Computed values

SrGeRuO₅ (C2/c) was studied in r2SCAN (remark: without LO-TO splitting), where its highest phonon wavenumber at q = 0 (without LO–TO splitting) equals 830 cm-1. Hg₂Zn₄S₃Se₃ (P3m1) (-1% uniaxial strain along [0001]) was studied in HSE06 (remark: without LO-TO splitting), where its highest phonon wavenumber at q = 0 (without LO–TO splitting) equals 331 cm-1. Within r2SCAN, cadmium carbodiimide (R-3m) (+1.5% uniaxial strain along [11-20], other dimensions held) (remark: without LO-TO splitting) is found to have a highest phonon wavenumber at q = 0 (without LO–TO splitting) of 2030 cm-1. scandium oxide chloride (Pmmn) was studied in r2SCAN+rVV10 (remark: without LO-TO splitting), where its highest phonon wavenumber at q = 0 (without LO–TO splitting) equals 594 cm-1. Within PBEsol, ordered PbS₀.₄Te₀.₆ (C2/m) (remark: doubtful: it relaxed to a cell whose proportions differ from the given one's by over 8%; without LO-TO splitting) is found to have a highest phonon wavenumber at q = 0 (without LO–TO splitting) of 204 cm-1. Within r2SCAN, Au₂SiSe₃ (Imm2) (remark: without LO-TO splitting) is found to have a highest phonon wavenumber at q = 0 (without LO–TO splitting) of 424 cm-1. Within EAM (force field), W₃Cu₂Al₃ (P3m1) (remark: without LO-TO splitting) is found to have a highest phonon wavenumber at q = 0 (without LO–TO splitting) of 279 cm-1. platinous sulfide (P4₂/m) was studied in r2SCAN (remark: without LO-TO splitting), where its highest phonon wavenumber at q = 0 (without LO–TO splitting) equals 443 cm-1. Within PBEsol, Ni7Ag (Fm-3m) (remark: without LO-TO splitting) is found to have a highest phonon wavenumber at q = 0 (without LO–TO splitting) of 324 cm-1. V4RhAu3 (I4/mmm) was studied in HSE12 (remark: doubtful: a missing or small moment may come from starting with too little spin, or none; without LO-TO splitting), where its highest phonon wavenumber at q = 0 (without LO–TO splitting) equals 264 cm-1. Within PBEsol, TaTiW₆ (Cmmm) (remark: without LO-TO splitting) is found to have a highest phonon wavenumber at q = 0 (without LO–TO splitting) of 307 cm-1. Sr₄ScMoO₈ (P2/m) was studied in r2SCAN+U (remark: has imaginary modes; without LO-TO splitting), where its highest phonon wavenumber at q = 0 (without LO–TO splitting) equals 853 cm-1.